First-principles data

With DFT (LDA), we obtain for a neutral Mo-site vacancy in hexagonal Ta2W2MoN5 (No. 187) (40 atoms/cell) a density of electronic states g(E) within roughly 0.4 eV on either side of the Fermi level of 0.336 states/eV per atom.

Calculations on orthorhombic LaPdAl (No. 62) (constrained to the GdPdAl lattice) with PBEsol+U yield a density of electronic states g(E) within roughly 0.4 eV on either side of the Fermi level of 0.497 states/eV per atom.

With DFT-r2SCAN, we obtain for Zr at the Hf position in rhombohedral Hf6O (No. 148) (substituted fraction x = 1/24) a density of electronic states g(E) within roughly 0.4 eV on either side of the Fermi level of 0.508 states/eV per atom.

Calculations on a neutral Sn interstitial in BaCuSn (P63/mmc) (24-atom cell) with DFT-r2SCAN (remark: doubtful: a label or description may not fit the structure that was computed) yield a density of electronic states g(E) within roughly 0.4 eV on either side of the Fermi level of 0.509 states/eV per atom.

Calculations on a neutral Mg-site vacancy (14-fold site) in hexagonal CaMg6Cu6 (No. 191) (39 atoms/cell) with DFT-r2SCAN yield a density of electronic states g(E) within roughly 0.4 eV on either side of the Fermi level of 0.396 states/eV per atom.

With DFT-r2SCAN, we obtain for monoclinic HfTi4N (No. 15) (under biaxial strain of +2.4% in the (010) plane) a density of electronic states g(E) within roughly 0.4 eV on either side of the Fermi level of 0.847 states/eV per atom, an E_strained − E_unstrained of 11.96 meV atom⁻¹ and a ⟨σ_∥⟩ (tension positive) of 5.084 GPa.

Calculations on Ir2AuZn3 (P4/mmm) with optB88-vdW yield a density of electronic states g(E) within roughly 0.4 eV on either side of the Fermi level of 0.365 states/eV per atom.

Calculations on tetragonal TaGe2 (No. 140) with DFT-PBEsol yield a density of electronic states g(E) within roughly 0.4 eV on either side of the Fermi level of 0.585 states/eV per atom, a direction-averaged Drude plasma frequency of 5.059 eV, an ab-plane unscreened plasma frequency of 4.783 eV, an unscreened plasma frequency along c of 5.570 eV, a product of resistivity and electron mean free path, averaged over directions of 10.94 10⁻¹⁶ Ω m² and a product of resistivity and electron mean free path in the ab plane of 11.59 10⁻¹⁶ Ω m².

With DFT (LDA), we obtain for AgCu3 (R-3m) a density of electronic states g(E) within roughly 0.4 eV on either side of the Fermi level of 0.291 states/eV per atom.

With BEEF-vdW, we obtain for Pt at the Pd position in orthorhombic Mg2YPd (No. 63) (substituted fraction x = 1/6) a density of electronic states g(E) within roughly 0.4 eV on either side of the Fermi level of 0.584 states/eV per atom.

Calculations on Ge at the Tl position (8-fold site) in rhombohedral Pd3Tl2S2 (No. 166) (substituted fraction x = 1/8) with HSE12 yield a density of electronic states g(E) within roughly 0.4 eV on either side of the Fermi level of 0.339 states/eV per atom.

With DFT (LDA), we obtain for tetragonal Y5Ag2In (No. 140) a density of electronic states g(E) within roughly 0.4 eV on either side of the Fermi level of 1.283 states/eV per atom.

Calculations on trigonal Ta2NbSi3C6 (No. 156) with DFT-r2SCAN yield a density of electronic states g(E) within roughly 0.4 eV on either side of the Fermi level of 0.201 states/eV per atom.

With GAM, we obtain for monoclinic FeS2I (No. 12) (ε_biax = +4.5% in the (001) plane, all other strains zero) a density of electronic states g(E) within roughly 0.4 eV on either side of the Fermi level of 1.025 states/eV per atom and a largest local magnetic moment (spin contribution) of 2.663 Bohr magnetons.

With DFT-PBEsol, we obtain for rhombohedral LuScN2 (No. 160) a density of electronic states g(E) within roughly 0.4 eV on either side of the Fermi level of 0.056 states/eV per atom.

Calculations on a neutral Ir antisite on the Si site (next to 1 Ir, 7 Ru and 6 Si) in orthorhombic Ru7IrSi8 (No. 69) (32 atoms/cell) with DFT-PBEsol (remark: doubtful) yield a density of electronic states g(E) within roughly 0.4 eV on either side of the Fermi level of 0.405 states/eV per atom.

Calculations on cubic Cu4As6N12O (No. 217) (P = 3 GPa) with DFT-PBEsol yield a density of electronic states g(E) within roughly 0.4 eV on either side of the Fermi level of 0.566 states/eV per atom, a degree of spin polarisation around E_F of -16.19 % and a largest local magnetic moment (spin contribution) of 0.281 Bohr magnetons.

With DFT-PBEsol, we obtain for S substituting for N (next to 1 Mo and 5 Sc) in Sc3MoN4 (P2/c) (1 in 16) a density of electronic states g(E) within roughly 0.4 eV on either side of the Fermi level of 0.246 states/eV per atom.

Calculations on V3GeS8 (Immm) with r²SCAN+D3(BJ) yield a density of electronic states g(E) within roughly 0.4 eV on either side of the Fermi level of 0.397 states/eV per atom, a degree of spin polarisation around E_F of 72.54 % and a largest local magnetic moment (spin contribution) of 1.432 Bohr magnetons.

Calculations on tetragonal Pd20AgAu3 (No. 139) (+1.6% uniaxial deformation along [110]) with DFT-r2SCAN yield a density of electronic states g(E) within roughly 0.4 eV on either side of the Fermi level of 1.389 states/eV per atom, an E_strained − E_unstrained of 0.675 meV atom⁻¹ and a uniaxial normal stress (compression negative) of 0.920 GPa.

With DFT-HSE06, we obtain for Hf at the Nb position in monoclinic NbVSb4 (No. 8) (substituted fraction x = 1/6) a density of electronic states g(E) within roughly 0.4 eV on either side of the Fermi level of 0.219 states/eV per atom.

Calculations on orthorhombic Pd2In (No. 62) with optPBE-vdW yield a density of electronic states g(E) within roughly 0.4 eV on either side of the Fermi level of 0.407 states/eV per atom.

With MS0, we obtain for a neutral Co vacancy in Ti5Co (P63/mmc) (36-atom cell) (remark: doubtful: the average over energy may be far from the value at the Fermi level itself, and can even change the other way) a density of electronic states g(E) within roughly 0.4 eV on either side of the Fermi level of 1.198 states/eV per atom.

Calculations on Mn2Au5 (C2/m) (spins ferromagnetic) with TPSS yield a density of electronic states g(E) within roughly 0.4 eV on either side of the Fermi level of 0.326 states/eV per atom, a degree of spin polarisation around E_F of -11.37 % and a largest local magnetic moment (spin contribution) of 4.168 Bohr magnetons.

Calculations on La8AuZn2 (C2/m) with mBEEF yield a density of electronic states g(E) within roughly 0.4 eV on either side of the Fermi level of 1.079 states/eV per atom.

Calculations on rhombohedral Ta3Ti3Ge2 (No. 155) (superlattice, 1/1 stacking) with SCAN+rVV10 yield a density of electronic states g(E) within roughly 0.4 eV on either side of the Fermi level of 1.154 states/eV per atom.

Calculations on a neutral Y-on-In antisite in Y5InAl2 (Fmmm) (32-atom cell) with r²SCAN+SOC yield a density of electronic states g(E) within roughly 0.4 eV on either side of the Fermi level of 1.076 states/eV per atom.

With r²SCAN+SOC, we obtain for Hf6CoP2 (P31m) a density of electronic states g(E) within roughly 0.4 eV on either side of the Fermi level of 0.632 states/eV per atom.

With HISS, we obtain for tetragonal Zr2MnPt9 (No. 123) a density of electronic states g(E) within roughly 0.4 eV on either side of the Fermi level of 0.292 states/eV per atom, a degree of spin polarisation around E_F of -20.62 % and a largest local magnetic moment (spin contribution) of 4.513 Bohr magnetons.

Calculations on orthorhombic Hf3CSb (No. 63) with HSEsol yield a density of electronic states g(E) within roughly 0.4 eV on either side of the Fermi level of 0.317 states/eV per atom.

Calculations on hexagonal NbMoSeTe3 (No. 187) (-0.75% uniaxial deformation along [1-100]) with LAK yield a density of electronic states g(E) within roughly 0.4 eV on either side of the Fermi level of 0.533 states/eV per atom.

With DFT-PBEsol, we obtain for Cd at the Al position (8-fold site) in tetragonal ScCu4ZnAl2 (No. 123) (substituted fraction x = 1/8) a density of electronic states g(E) within roughly 0.4 eV on either side of the Fermi level of 0.377 states/eV per atom.